First-principles data

At the optB86b-vdW level, rhombohedral Bi3Te4 in R-3m, no. 166 shows a volume of the unit cell (hexagonal axes, Z = 3) of 720.9 Å³. According to DFT-LDA, tetragonal P2OSe2 in P4/nmm, no. 129 has a volume of the unit cell of 161.0 Å³, a number of atoms in the cell of 10 and a volume per atom of 16.10 Å³. According to r²SCAN, hexagonal Li5N in P6/mmm, no. 191 has a volume of the unit cell (6 atoms) of 104.5 Å³. At the MACE-MPA-0 (machine-learned potential) level, orthorhombic TaSi in Cmmm, no. 65 shows a volume of the unit cell of 62.02 Å³ and a number of atoms in the cell of 4. According to GGA-PBE, monoclinic CdIn2Te4 in C2, no. 5 has a volume of the unit cell (14 atoms) of 522.3 Å³. At the revPBE level, monazite NdPO4 shows a volume of the unit cell (24 atoms) of 311.3 Å³. According to r2SCAN+rVV10, monoclinic SnSiO4 in P21, no. 4 has a volume of the unit cell of 718.8 Å³ and a number of atoms in the cell of 60. According to PET-OMat-S (machine-learned potential), TaWN2 in P-6 has a volume of the unit cell (12 atoms) of 135.0 Å³ and a volume per atom of 11.25 Å³. According to PBE0, monoclinic Ca3PbTi8F40 in Cm, no. 8 has a volume of the unit cell (Z = 2) of 1690 Å³. According to DFT-LDA, 2H-TaS2 in P63/mmc has a volume of the unit cell of 106.1 Å³ and a number of atoms in the cell of 6. At the r2SCAN+D3(BJ) level, trigonal AlB5N5P in P3m1, no. 156 shows a volume of the unit cell of 123.7 Å³ and a number of formula units Z of 1. According to r2SCAN+rVV10, orthorhombic MgCdSb2 in P212121, no. 19 has a volume of the unit cell of 456.8 Å³ and a number of formula units Z of 4. According to r²SCAN, tetragonal Ba2SiO4 in I4/mmm, no. 139 has a volume of the unit cell (14 atoms) of 195.8 Å³ and a volume per atom of 13.98 Å³. At the HSE06+D3(BJ) level, triclinic C14H22CuN4 in P-1, no. 2 (remark: doubtful: the cell isn't fully relaxed) shows a volume of the unit cell (82 atoms) of 681.5 Å³ and a volume per atom of 8.312 Å³. According to GGA-PBE, rhombohedral AgMnCrF6 in R3, no. 146 has a volume of the unit cell (hexagonal axes) of 382.3 Å³ and a number of formula units Z of 3. At the optPBE-vdW level, trigonal Al2Tl2SSe3 in P3m1, no. 156 shows a volume of the unit cell (8 atoms) of 191.3 Å³. At the r²SCAN level, Ti2NbSb in P4/mmm shows a volume of the unit cell (4 atoms) of 72.41 Å³. According to r²SCAN, orthorhombic Ag2SnS2Te in Cmc21, no. 36 has a volume of the unit cell (24 atoms) of 653.2 Å³. According to PET-OMAD-S (machine-learned potential), hexagonal BaPd2 in P6/mmm, no. 191 has a volume of the unit cell (Z = 1) of 75.84 Å³. According to r2SCAN+rVV10, trigonal HfZrSnTe6 in P3m1, no. 156 has a volume of the unit cell (Z = 1) of 285.9 Å³. At the PET-MAD-S 1.6 (machine-learned potential) level, monoclinic Ag8Sn3 in C2/m, no. 12 shows a volume of the unit cell of 422.0 Å³, a number of atoms in the cell of 22 and a volume per atom of 19.18 Å³. According to MACE-MPA-0 (machine-learned potential), tetragonal Ta2AuAl in P4mm, no. 99 has a volume of the unit cell of 68.02 Å³, a number of atoms in the cell of 4 and a volume per atom of 17.00 Å³. According to MACE-MPA-0 (machine-learned potential), TaSbS5 in I4mm has a volume of the unit cell (Z = 2) of 496.8 Å³. According to PET-MAD-S 1.6 (machine-learned potential), tetragonal BaHfSe3 in I4/mcm, no. 140 has a volume of the unit cell (20 atoms) of 558.5 Å³.